Computed values

| Compound | Symmetry | Theory | ΔE$_f$ [eV/atom] |
|---|---|---|---|
| orthorhombic Y$_2$Ru$_3$ | Cmce, No. 64 | r2SCAN | -0.26 |
| Ag5In | P-62m | r2SCAN | -0.04 |